Computed values

Task: estimate the r2SCAN meta-GGA result for NbMo6Cr in Amm2, no. 38.
Answer: elastic modulus c44 92.8 GPa, elastic modulus c55 90.6 GPa and elastic modulus c66 159 GPa

Task: estimate the HSE06 + SOC result for Sb4SiTe7 in P-3m1, no. 164.
Answer: m_e* 0.11 m_0

Task: estimate the r2SCAN+rVV10 with HSE06 band edges result for Al replacing Mg in SrMg2Bi2 in P-3m1, no. 164 (growth conditions giving the lowest defect formation energy).
Answer: ΔH_f (E_F = E_VBM + E_g/2) 0.42 eV

Q: What does r2SCAN meta-GGA give for CaIrPtGa2 in P4/nmm, no. 129?
A: The average volume of calcium atoms by Bader partitioning is 13.5 Å³, the average volume of iridium atoms by Bader partitioning is 22.9 Å³, the average volume of platinum atoms by Bader partitioning is 27.8 Å³ and the average volume of gallium atoms by Bader partitioning is 14.2 Å³.

Task: estimate the r2SCAN+rVV10 result for KTl2I3 in Immm, no. 71.
Answer: electron DOS effective mass 1.2 m_0, conduction band effective density of states N_c at room temperature 3.2e+19 per cm³, CB1–CB2 separation 0.20 eV, effective mass of holes 0.68 m_0, m*_DOS,h 1.1 m_0 and 300 K effective density of valence-band states N_V 3.1e+19 per cm³

Task: estimate the r2SCAN meta-GGA result for Sc3ZrSn2N2 in P3m1, no. 156.
Answer: interband part of Im ε(ω) at a photon energy of 3 eV 12 and interband part of Im ε(ω) at a photon energy of 5 eV 7.8

Q: What does r2SCAN meta-GGA give for NiRh2Ir3 in C2/c?
A: The E_f is 0.01 eV per atom.

Measurements on Zn0.8Mn0.2Se (alloy, wurtzite, P63mc) find a density of 5.0685 g/cm³ (X-ray density, X-ray diffraction).
Q: What does r2SCAN meta-GGA give for Zn4MnSe5 in Cm, no. 8?
A: The modulus of rigidity (G) is 26.0 GPa, the E is 68.5 GPa, the Poisson's coefficient ν is 0.32, the mass per unit volume is 5.09 g cm⁻³, the modulus of hydrostatic compression is 62.4 GPa and the A_U is 0.78.